Computed values

MgMnF4 (Cmc21)
functional: PBE
E_f: -2.8 eV per atom

trigonal TiNbC (P3m1)
functional: PBE
E_f: -0.6 eV per atom

monoclinic KLaAlF7 (C2/m)
functional: r2SCANh
E_f: -4.0 eV per atom

orthorhombic ScPtSn (Pnma)
functional: r2SCAN
E_f: -1.0 eV per atom